Computed values

The (110) surface of ScRhSb (F-43m) (slab: large) was studied in the study of adsorption in BEEF-vdW (on RPBE's structures), where its standard deviation of the oxygen adsorption energy over the BEEF-vdW ensemble equals 0.30 eV.